Calculations on BiZn<sub>4</sub>Au<sub>3</sub>Sr<sub>2</sub> (P-4m2) with r2SCAN yield a cell volume V (Z = 1) of 224.9 Å³.
With PET-MAD-S 1.6 (machine-learned potential), we obtain for Zn<sub>3</sub>BeS<sub>3</sub>Se (R3m) a volume of the unit cell (hexagonal axes) of 457.2 Å³ and a number of atoms in the cell of 24.
Calculations on Cu3Au2Sn (C2/m) with r²SCAN-L yield a cell volume (12 atoms) of 193.0 Å³ and a volume per atom of 16.09 Å³.
Calculations on Sc<sub>2</sub>S<sub>2</sub>Te (Immm) with SevenNet-l3i5 (machine-learned potential) yield a volume of the conventional unit cell of 253.5 Å³, a number of formula units Z of 2 and a volume per atom of 25.35 Å³.
Calculations on HfSTe (Aem2) with r²SCAN+D3(BJ) yield a volume of the unit cell of 323.7 Å³ and a number of atoms in the cell of 12.
Calculations on Zr<sub>5</sub>Te<sub>4</sub> (I4/m) with r²SCAN+rVV10 yield a conventional cell volume of 451.1 Å³ and a number of atoms in the cell of 18.
With PET-OMAD-S (machine-learned potential), we obtain for AuTa (P4/nmm) a unit-cell volume (Z = 2) of 68.67 Å³.
Calculations on InCdPt<sub>10</sub> (Cmmm) with PBEsol yield a conventional cell volume (Z = 2) of 373.5 Å³.
With HSE06, we obtain for Sn<sub>2</sub>ZrHfS<sub>8</sub> (I-4m2) a volume of the unit cell of 565.0 Å³ and a number of atoms in the cell of 24.
Calculations on MnSe (P-3m1) with rev-vdW-DF2 (remark: not the ground state) yield a unit-cell volume of 79.11 Å³ and a number of atoms in the cell of 4.
With r²SCAN+rVV10, we obtain for Ta<sub>4</sub>TiS<sub>10</sub> (R3m) a conventional cell volume (hexagonal axes, Z = 3) of 881.5 Å³.
With r2SCAN, we obtain for FeLaSi (P4/nmm) a conventional cell volume (6 atoms) of 124.0 Å³.